{"formula": "I-copper tungsten selenide", "xc": "r²SCAN and r²SCAN+rVV10", "maximum Pockels coefficient r_max [pm/V]": 3.81, "max. electro-optic FOM (n³r) [pm/V]": 72.0, "maximum n³r/ε with ε along the applied field [pm/V]": 9.62}